First-principles data

formula  space group  case  method  remark  result
Rb2Te (0001) surface  P63/mmc, no. 194  -  r²SCAN  -  specific surface energy 0.20 J m⁻²
gray Se  -  substitutional P, in the growth that favours it most  r2SCAN+rVV10 with HSE06 band edges  -  E_form at the VBM (q = -1) 1.53 eV
NaHSe  C2/m, no. 12  -  HSE06+D3(BJ)  -  onset of the high-absorption region (α ≥ 10/μm) 4.434 eV; 589 nm reflectivity 8.754 %; RI at 589 nm 1.840; extinction coefficient k at 589 nm 0.000; RI at 193 nm 2.007
PdCoCs2O4  C2/m, no. 12  -  r2SCAN+U+rVV10 shifted to the HSE06 gap  -  theoretical absorption onset relative to the band gap 0.06 eV; photon energy hν at the 10 per micron onset of direct absorption 2.32 eV; direct contribution to the absorption coefficient at 589 nm 0.00 per μm; maximum theoretical PV efficiency for a 0.5-micrometer-thick absorber (direct absorption only) 14.7 %
MgNa2Se2  Ibam, no. 72  -  r2SCAN+rVV10  -  elastic constant C11 51.8 GPa; elastic constant C12 27.3 GPa; elastic constant C13 12.5 GPa; elastic constant C22 51.7 GPa; elastic constant C23 18.8 GPa; elastic constant C33 41.7 GPa
ordered Ba0.5Sr0.5ZnOSe  P3m1, no. 156  missing O atom, site 1c at 2/3 1/3 0.45  r2SCAN with HSE06 band edges  further charges may be stable  (2+/+) thermodynamic transition level above the valence band edge 1.42 eV; (2+/+) thermodynamic transition level below the conduction band edge 1.72 eV; (+/0) thermodynamic transition level above the valence band edge 1.76 eV; (+/0) thermodynamic transition level below the conduction band edge 1.38 eV
CuN3  I41/amd  -  r2SCAN with spin–orbit coupling  The undoped crystal's own electrons and holes change the coefficient by 10 μV/K or more up to 10¹⁸ per cm³ at 900 K, and the second set's often at heavier doping and lower temperature too. Those values hang on the gap, and on giving electrons and holes the same relaxation time. r2SCAN usually makes a gap too narrow. HSE06 gives these bands a gap of 2.03 eV  undoped Seebeck coefficient at 600 K -51 μV/K; undoped Seebeck coefficient at 900 K -24 μV/K
interface between Sn(100) and FeB-type TiSi(001)  -  -  r2SCAN+rVV10  -  work of separation 1.64 J m⁻²; work of adhesion W_ad (at most 2γ_metal) 1.19 J m⁻²; equilibrium contact angle 0 degrees; interfacial spacing d 2.07 angstrom
AuRb2Fr3Sb2  R-3m, no. 166  -  r2SCAN+rVV10  -  5p orbital population per Sb atom (occupied states) 4.6; occupied Sb 5p band centre relative to the VBM -0.80 eV
ZnIr4Rh5  P4/mmm, no. 123  -  r²SCAN  -  average volume per atom 13.9 Å³ per atom
Sn2ZnO5  Cmcm, no. 63  Ti dopant on a Sn site  r2SCAN, against HSE06's band edges  -  position of the defect's donor level below E_CBM 2.72 eV; deepest defect level measured from the nearest band edge 0.02 eV
Ag9Mg3La2  C222, no. 21  neutral missing La atom  r²SCAN  -  change in total supercell magnetisation on introducing a vacancy 0.00 Bohr magnetons
Co5Ta3B2  P4/mbm, no. 127  -  r²SCAN  -  site magnetic moment (max.) 1.23 Bohr magnetons; μ_0M 0.00 T; absolute spin polarisation at the Fermi level 0.00 %; energy advantage of parallel spin alignment over the best alternative arrangement -6 meV per magnetic atom
ZnGa2GeO6  R3, no. 146  -  GGA-PBEsol  -  C13 117.8 GPa; C33 319.7 GPa; C44 62.17 GPa; isotropic Poisson ratio (VRH) 0.326; longitudinal wave velocity of the polycrystalline aggregate 7.031 km/s; polycrystalline shear wave velocity 3.574 km/s
In3Rh2Zr3  P-62m, no. 189  -  MS2  -  average volume per atom 19.7 Å³ per atom
PbCd5S3Se3  P3m1, no. 156  -  r²SCAN  -  CBM effective mass 0.25 m0